{"compound": "Sr2Cu2O5", "space_group": "Pbam, orthorhombic", "method": "DFT (r2SCAN)", "CIELAB lightness L*": 75, "a* (CIELAB colour)": -2, "CIELAB yellow-blue coordinate b*": -1, "C*_ab": 3}
{"compound": "La6Zn5Si", "space_group": "Cmmm, orthorhombic", "method": "DFT (r2SCAN)", "CIELAB lightness L*": 82, "a* (CIELAB colour)": -1, "CIELAB yellow-blue coordinate b*": 3, "C*_ab": 4}
{"compound": "Ti2Ir3Al2", "space_group": "R-3m, rhombohedral", "method": "DFT (r2SCAN)", "CIELAB lightness L*": 74, "a* (CIELAB colour)": 2, "CIELAB yellow-blue coordinate b*": -1, "C*_ab": 2}
{"compound": "PdPtIn2", "space_group": "Fm-3m, cubic", "method": "DFT (r2SCAN)", "CIELAB lightness L*": 71, "a* (CIELAB colour)": -1, "CIELAB yellow-blue coordinate b*": -1, "C*_ab": 1}
{"compound": "BaCa4Ag5", "space_group": "P4/mmm, tetragonal", "method": "DFT (r2SCAN)", "CIELAB lightness L*": 79, "a* (CIELAB colour)": -2, "CIELAB yellow-blue coordinate b*": 5, "C*_ab": 5}
{"compound": "indium(I) selenide (In2Se)", "space_group": "I4_1/amd, tetragonal", "method": "r2SCAN+rVV10", "CIELAB lightness L*": 77, "a* (CIELAB colour)": 3, "CIELAB yellow-blue coordinate b*": -4, "C*_ab": 5}
{"compound": "Hf3Pt4Zn2", "space_group": "C2/m, monoclinic", "method": "DFT (r2SCAN)", "CIELAB lightness L*": 75, "a* (CIELAB colour)": 3, "CIELAB yellow-blue coordinate b*": 6, "C*_ab": 7}
{"compound": "pentacopper silicide (Cu5Si)", "space_group": "P-62m, hexagonal", "method": "DFT (r2SCAN)", "CIELAB lightness L*": 84, "a* (CIELAB colour)": -1, "CIELAB yellow-blue coordinate b*": 16, "C*_ab": 16}
{"compound": "CaAg2Ga4", "space_group": "C2/m, monoclinic", "method": "DFT (r2SCAN)", "CIELAB lightness L*": 85, "a* (CIELAB colour)": 1, "CIELAB yellow-blue coordinate b*": 0.00, "C*_ab": 1}
{"compound": "Ca5MgCu4", "space_group": "C2/m, monoclinic", "method": "DFT (r2SCAN)", "CIELAB lightness L*": 87, "a* (CIELAB colour)": -1, "CIELAB yellow-blue coordinate b*": 10, "C*_ab": 10}
{"compound": "Nb4NiC2", "space_group": "Cmcm", "method": "DFT (r2SCAN)", "CIELAB lightness L*": 77, "a* (CIELAB colour)": 2, "CIELAB yellow-blue coordinate b*": 2, "C*_ab": 3}
{"compound": "Ni8Ge2B3", "space_group": "Pmmn", "method": "DFT (r2SCAN)", "CIELAB lightness L*": 80, "a* (CIELAB colour)": -1, "CIELAB yellow-blue coordinate b*": 8, "C*_ab": 8}
{"compound": "Mg4NiPt2", "space_group": "R-3m", "method": "DFT (r2SCAN)", "CIELAB lightness L*": 81, "a* (CIELAB colour)": 3, "CIELAB yellow-blue coordinate b*": -2, "C*_ab": 4}
{"compound": "TiCu2Zn", "space_group": "F-43m", "method": "DFT (r2SCAN)", "CIELAB lightness L*": 73, "a* (CIELAB colour)": -3, "CIELAB yellow-blue coordinate b*": 9, "C*_ab": 9}
{"compound": "Ag3AsSe4", "space_group": "I-42m, tetragonal", "method": "r2SCAN+rVV10", "CIELAB lightness L*": 59, "a* (CIELAB colour)": -2, "CIELAB yellow-blue coordinate b*": -7, "C*_ab": 7}
{"compound": "Mg6ZnCrO8", "space_group": "P4/mmm", "method": "r2SCAN+U", "CIELAB lightness L*": 27, "a* (CIELAB colour)": 0.00, "CIELAB yellow-blue coordinate b*": -7, "C*_ab": 7}
{"compound": "CaZnGaAl2", "space_group": "I4mm, tetragonal", "method": "DFT (r2SCAN)", "CIELAB lightness L*": 82, "a* (CIELAB colour)": -6, "CIELAB yellow-blue coordinate b*": 1, "C*_ab": 6}
{"compound": "Y4Pd12Zn", "space_group": "Im-3m, cubic", "method": "DFT (r2SCAN)", "CIELAB lightness L*": 80, "a* (CIELAB colour)": -3, "CIELAB yellow-blue coordinate b*": 2, "C*_ab": 4}
{"compound": "TaMoC", "space_group": "P3m1, trigonal", "method": "DFT (r2SCAN)", "CIELAB lightness L*": 77, "a* (CIELAB colour)": 3, "CIELAB yellow-blue coordinate b*": 2, "C*_ab": 4}
{"compound": "YNi4As", "space_group": "Cmmm, orthorhombic", "method": "DFT (r2SCAN)", "CIELAB lightness L*": 79, "a* (CIELAB colour)": 1, "CIELAB yellow-blue coordinate b*": 8, "C*_ab": 8}
{"compound": "RhGaAl2", "space_group": "Cmcm, orthorhombic", "method": "DFT (r2SCAN)", "CIELAB lightness L*": 77, "a* (CIELAB colour)": 2, "CIELAB yellow-blue coordinate b*": 0.00, "C*_ab": 2}
{"compound": "Hf2Zn3Ga", "space_group": "Fmmm, orthorhombic", "method": "DFT (r2SCAN)", "CIELAB lightness L*": 74, "a* (CIELAB colour)": -1, "CIELAB yellow-blue coordinate b*": 6, "C*_ab": 6}
{"compound": "Sn2Bi2Po5", "space_group": "P-3m1, trigonal", "method": "r2SCAN+rVV10", "CIELAB lightness L*": 92, "a* (CIELAB colour)": -1, "CIELAB yellow-blue coordinate b*": -1, "C*_ab": 2}
{"compound": "Ba2SnBiAs", "space_group": "P2_1/m, monoclinic", "method": "r2SCAN+rVV10", "CIELAB lightness L*": 68, "a* (CIELAB colour)": 2, "CIELAB yellow-blue coordinate b*": -4, "C*_ab": 4}
{"compound": "NiRu4Ir4", "space_group": "I4/mmm, tetragonal", "method": "DFT (r2SCAN)", "CIELAB lightness L*": 90, "a* (CIELAB colour)": 0.00, "CIELAB yellow-blue coordinate b*": 2, "C*_ab": 2}
{"compound": "MgRuGe", "space_group": "Pnma", "method": "DFT (r2SCAN)", "CIELAB lightness L*": 75, "a* (CIELAB colour)": 3, "CIELAB yellow-blue coordinate b*": 7, "C*_ab": 7}
{"compound": "TiCuSi2", "space_group": "I4/mmm, tetragonal", "method": "DFT (r2SCAN)", "CIELAB lightness L*": 79, "a* (CIELAB colour)": 1, "CIELAB yellow-blue coordinate b*": 3, "C*_ab": 3}
{"compound": "Ni2Zn3In", "space_group": "P6/mmm", "method": "DFT (r2SCAN)", "CIELAB lightness L*": 76, "a* (CIELAB colour)": -7, "CIELAB yellow-blue coordinate b*": 7, "C*_ab": 10}
{"compound": "Ba2IrAuN", "space_group": "P4/mmm, tetragonal", "method": "r2SCAN+rVV10", "CIELAB lightness L*": 72, "a* (CIELAB colour)": -3, "CIELAB yellow-blue coordinate b*": 7, "C*_ab": 7}
{"compound": "CaIn2Bi5", "space_group": "I4/mmm, tetragonal", "method": "r2SCAN+rVV10", "CIELAB lightness L*": 90, "a* (CIELAB colour)": 1, "CIELAB yellow-blue coordinate b*": 0.00, "C*_ab": 1}
{"compound": "La3CuAg2", "space_group": "Cmmm", "method": "DFT (r2SCAN)", "CIELAB lightness L*": 77, "a* (CIELAB colour)": -4, "CIELAB yellow-blue coordinate b*": 4, "C*_ab": 6}
{"compound": "Pd3ScO6", "space_group": "Cmmm", "method": "DFT (r2SCAN)", "CIELAB lightness L*": 70, "a* (CIELAB colour)": -3, "CIELAB yellow-blue coordinate b*": 4, "C*_ab": 5}